Computed values

Crystal & Space group & Functional & Remark & Result \\
\hline
Mo$_{2}$LiO$_{4}$ & P$\bar{1}$, triclinic & r2SCAN meta-GGA & - & volume of the unit cell (Z = 2) 150.1 Å³; volume per atom 10.72 Å³ \\
CrB-type GaLa & - & PET-MAD-S 1.6 (machine-learned potential) & - & volume of the unit cell 222.6 Å³; number of atoms in the cell 8 \\
Sn$_{2}$LaKO$_{6}$ & I$\bar{4}$2m, tetragonal & r2SCAN meta-GGA & - & conventional cell volume 265.7 Å³; number of atoms in the cell 20 \\
FeAs4 & C2/m & r2SCAN meta-GGA & - & unit cell volume (10 atoms) 181.0 Å³; volume per atom 18.10 Å³ \\
ordered Ga$_{1.5}$Al$_{0.5}$NP & Cmm2, orthorhombic & r2SCAN meta-GGA & - & cell volume (16 atoms) 244.6 Å³ \\
Sr3CdO4 & Pm-3m & r2SCAN meta-GGA & - & unit cell volume (Z = 1) 129.0 Å³; volume per atom 16.13 Å³ \\
MgAuO2 & Cmmm & r2SCAN meta-GGA & - & unit-cell volume 191.4 Å³; number of atoms in the cell 16 \\
MoWO$_{5}$ & Amm2, orthorhombic & PET-OMat-S (machine-learned potential) & - & cell volume (14 atoms) 197.2 Å³ \\
Sc$_{2}$Mg$_{3}$O$_{6}$ & R3m, rhombohedral & SevenNet-l3i5 (machine-learned potential) & - & unit cell volume (hexagonal axes, 33 atoms) 411.6 Å³ \\
Pt$_{3}$Co$_{3}$Ti$_{2}$ & Pmmm, orthorhombic & r2SCAN meta-GGA & - & volume of the unit cell 107.3 Å³; number of formula units Z 1 \\
Sr2CuGa7 & P-4m2 & r2SCAN meta-GGA & - & unit cell volume (Z = 1) 202.1 Å³ \\
Mg$_{3}$STe$_{2}$ & Imm2, orthorhombic & PET-OMAD-S (machine-learned potential) & - & cell volume (12 atoms) 351.1 Å³ \\
Sc$_{2}$ZnSe$_{2}$Te$_{2}$ & C2, monoclinic & DFT (PBEsol) & - & cell volume V 422.0 Å³; number of formula units Z 2; volume per atom 30.14 Å³ \\
inverse spinel In$_{2}$MgS$_{4}$ & Imma, orthorhombic & PBEsol, at 300 K with vibrations, on the crystal relaxed again in that & - & volume of the conventional unit cell 620.5 Å³; number of formula units Z 4 \\
Al4SbAs3 & Pmm2 & r2SCAN meta-GGA & - & unit cell volume (8 atoms) 195.2 Å³ \\
BiSbO$_{3}$ & P2$_{1}$/c, monoclinic & r2SCAN meta-GGA & - & cell volume 353.0 Å³; number of formula units Z 4; volume per atom 17.65 Å³ \\
TiCu2Ga & P4/mmm & HSEsol & doubtful: it relaxed to a cell whose proportions differ from the given one's by over 8% & unit cell volume 54.34 Å³; number of atoms in the cell 4 \\
Al$_{5}$Ti & C2/m, monoclinic & MACE-MPA-0 (machine-learned potential) & - & volume of the unit cell (12 atoms) 193.5 Å³; volume per atom 16.12 Å³ \\
Ir$_{3}$Si & Pm$\bar{3}$m, cubic & AM05 & - & cell volume V (4 atoms) 54.15 Å³ \\
Nb$_{2}$HfSi$_{6}$ & C222, orthorhombic & HSE06 hybrid DFT & - & unit cell volume 268.5 Å³; number of atoms in the cell 18 \\
MoReTa$_{2}$S$_{8}$ & Cm, monoclinic & PBE+D3(BJ) & - & conventional cell volume 422.5 Å³; number of atoms in the cell 24 \\
CsZr2BTe2 & P-3m1 & r2SCAN+rVV10 & - & cell volume (6 atoms) 153.2 Å³ \\
BaTaNbO6 & Cm & MACE-MPA-0 (machine-learned potential) & - & volume of the conventional unit cell 292.9 Å³; number of formula units Z 2; volume per atom 16.27 Å³ \\
Np$_{2}$CsF$_{7}$ & Amm2, orthorhombic & r2SCAN+U & - & unit cell volume (20 atoms) 417.0 Å³ \\